According to r2SCAN, CaZrV2O8 (#82) has a shear modulus of 62 GPa and a Young's modulus of 165 GPa.
At the r2SCAN+rVV10 level, Sr2CaO3 (#164) shows a shear modulus of 66 GPa and a Young's modulus of 163 GPa.